{"formula": "CsK2Sc9Te12", "sg": "P-3m1", "xc": "r²SCAN+rVV10", "cell volume V (24 atoms) [Å³]": 701.5}
{"formula": "CrS2", "sg": "Pa-3", "xc": "HSE06", "cell volume (12 atoms) [Å³]": 192.5, "volume per atom [Å³]": 16.04}
{"formula": "double perovskite Ba₂YSbO₆", "xc": "r2SCAN", "conventional cell volume [Å³]": 600.0, "number of formula units Z": 4}
{"formula": "diiridium trisulfide", "sg": "Pbcn, no. 60", "xc": "HSE06", "unit cell volume (20 atoms) [Å³]": 311.2}
{"formula": "Sc8Se6TeS5", "sg": "P2/m", "xc": "rev-vdW-DF2", "unit-cell volume (20 atoms) [Å³]": 466.6}
{"formula": "zinc-blende beryllium monoxide", "xc": "PBE+D3(BJ)", "unit cell volume (Z = 4) [Å³]": 54.79, "volume per atom [Å³]": 6.849}
{"formula": "CaBi2Se4", "sg": "Cmcm", "xc": "r²SCAN+rVV10", "unit-cell volume [Å³]": 787.4, "number of formula units Z": 4}
{"formula": "Pb₄O₂SBr₂", "sg": "C2/m, no. 12", "xc": "PBEsol", "unit cell volume (Z = 2) [Å³]": 449.1}
{"formula": "EuPdIn", "sg": "Pnma", "xc": "PBE+U", "volume of the unit cell [Å³]": 299.3, "number of atoms in the cell": 12, "volume per atom [Å³]": 24.94}
{"formula": "Sc₅InN₆", "sg": "C2/m, no. 12", "xc": "PBE", "unit-cell volume (Z = 2) [Å³]": 282.9, "volume per atom [Å³]": 11.79}
{"formula": "LS2", "sg": "Ccc2, no. 37", "xc": "rigid-ion Morse (force field)", "unit cell volume (36 atoms) [Å³]": 415.7}
{"formula": "tetragonal perovskite PbVO₃", "xc": "r²SCAN+U", "unit cell volume (Z = 1) [Å³]": 68.50}
{"formula": "Mg₃ZnO₄", "sg": "I4/mmm, no. 139", "xc": "r2SCAN", "volume of the conventional unit cell [Å³]": 150.5, "number of formula units Z": 2}
{"formula": "ZrWS₅", "sg": "Pmn2₁, no. 31", "xc": "r²SCAN+rVV10", "unit cell volume (14 atoms) [Å³]": 281.3}
{"formula": "Sr₁₆CaZn₇P₁₆", "sg": "P1, no. 1", "xc": "HSEsol", "unit cell volume (Z = 1) [Å³]": 1007, "volume per atom [Å³]": 25.17}
{"formula": "scheelite-type SrMoO4", "sg": "I41/a", "xc": "LDA", "unit cell volume (24 atoms) [Å³]": 328.4}